Calculated properties

Compound & Symmetry & System & Method & Remark & Result \\
\hline
Sr$_5$Pt$_2$Ag & I4/mcm & - & r2SCAN meta-GGA & - & distance to the convex hull 2 meV per atom; cohesive energy 3.51 eV per atom; DOS at the Fermi level 0.62 per eV per atom; bare electronic specific heat coefficient γ 11.68 mJ/(mol K²); D$_{calc}$ 6.01 g/cc; ΔE$_f$ with SOC -0.576 eV per atom \\
Nb$_2$NiRh & I4/mmm & - & r2SCAN meta-GGA & - & distance to the convex hull 60 meV per atom; cohesive energy 6.03 eV per atom; DOS at the Fermi level 0.79 per eV per atom; bare electronic specific heat coefficient γ 7.48 mJ/(mol K²); D$_{calc}$ 9.71 g/cc \\
enargite-type Cu$_3$PSe$_4$ & - & - & r2SCAN meta-GGA & - & vib. entropy (50 K) 38.4 J/(mol K); vib. entropy (100 K) 106.4 J/(mol K); vib. entropy (200 K) 213.6 J/(mol K); vib. entropy (298 K) 285.6 J/(mol K); vib. entropy (600 K) 420.8 J/(mol K); vib. entropy (1000 K) 521.6 J/(mol K) \\
TaNb$_2$Co$_9$ & - & (0001) thin film, about 12 Å thick, orientation given in the ordered crystal's axes, with iridium in place of the outermost cobalt & PBEsol+DMFT & - & electronic specific heat coefficient 41.62 mJ/(mol K²) \\
LuAgSn & P$\bar{6}$2m & - & r2SCAN meta-GGA & - & distance to the convex hull 15 meV per atom; cohesive energy 4.02 eV per atom; DOS at the Fermi level 0.13 per eV per atom; bare electronic specific heat coefficient γ 0.90 mJ/(mol K²); D$_{calc}$ 9.87 g/cc; ΔE$_f$ with SOC -0.533 eV per atom \\
Cu2CrTi3(PO4)6 & P1 & - & r2SCAN+U & - & distance to the convex hull 14 meV per atom; DOS at the Fermi level 0.30 per eV per atom; bare electronic specific heat coefficient γ 25.2 mJ/(mol K²); D$_{calc}$ 3.39 g/cc \\
IrPdAl$_2$ & Fm$\bar{3}$m & - & r2SCAN meta-GGA & - & distance to the convex hull 68 meV per atom; cohesive energy 5.52 eV per atom; DOS at the Fermi level 0.40 per eV per atom; bare electronic specific heat coefficient γ 3.80 mJ/(mol K²); D$_{calc}$ 10.56 g/cc; ΔE$_f$ with SOC -0.897 eV per atom \\
Tl$_3$AgTe$_2$Se$_6$ & C2/m & - & r2SCAN+rVV10 & - & cohesive energy 2.83 eV per atom; DOS at the Fermi level 0.009 per eV per atom; bare electronic specific heat coefficient γ 0.2 mJ/(mol K²); D$_{calc}$ 7.43 g/cc; ΔE$_f$ with SOC -0.176 eV per atom \\
a-Sn$_6$Ge$_{21}$Te$_{38}$Se$_{35}$ & - & - & r2SCAN+rVV10 & a learned potential made the glass & phonon contribution to the entropy at 300 K 5.39 k_B per atom; zero-point vibrational energy 23.1 meV per atom \\
Y$_2$MnSi$_2$ & C2/m & - & r2SCAN meta-GGA & - & distance to the convex hull 0.0 meV per atom; cohesive energy 4.94 eV per atom; DOS at the Fermi level 0.14 per eV per atom; bare electronic specific heat coefficient γ 1.65 mJ/(mol K²); D$_{calc}$ 4.75 g/cc \\
Rh$_2$MoO$_6$ & P$\bar{3}$1m & - & r2SCAN meta-GGA & - & distance to the convex hull 46 meV per atom; cohesive energy 5.11 eV per atom; DOS at the Fermi level 0.06 per eV per atom; bare electronic specific heat coefficient γ 1.26 mJ/(mol K²); D$_{calc}$ 7.08 g/cc \\
matlockite-type SrBrF & P4/nmm & - & r2SCAN meta-GGA & - & C$_V$ at 50 K 25.8 J/(mol K); C$_V$ at 100 K 49.8 J/(mol K); C$_V$ at 200 K 66.3 J/(mol K); C$_V$ at 298 K 70.5 J/(mol K); C$_V$ at 600 K 73.8 J/(mol K); C$_V$ at 1000 K 74.4 J/(mol K) \\